Computed values

Calculations on a Mn-on-In substitution in InAl2As3 (Cc, monoclinic) with r²SCAN+rVV10, against HSE06's band edges yield an acceptor charge transition level referenced to the VBM of 0.24 eV and an energy separation between the deepest defect level and the nearest band edge of 0.24 eV.
Calculations on H in an interstitial position in InAlSi2Se4S2 (I4/mcm, tetragonal) with r²SCAN+rVV10, against HSE06's band edges yield an acceptor charge transition level referenced to the VBM of 0.83 eV, an energy separation between the deepest defect level and the nearest band edge of 0.83 eV and a formation energy of H_i⁺ at the VBM of 1.43 eV.
With a hydrogen-like model (on r²SCAN+rVV10's band mass), we obtain for an Ag-on-Cd substitution in CdSnSbP (Cc, monoclinic) (remark: a hydrogen-like estimate) an acceptor charge transition level referenced to the VBM of 0.02 eV and an energy separation between the deepest defect level and the nearest band edge of 0.02 eV.
With r²SCAN, against HSE06's band edges, we obtain for an Al-on-Si substitution in α-quartz silicon(IV) oxide an acceptor charge transition level referenced to the VBM of 2.55 eV, an energy separation between the deepest defect level and the nearest band edge of 2.55 eV, a defect luminescence band maximum of 3.81 eV and a classical barrier for nonradiative carrier capture of 2.57 eV.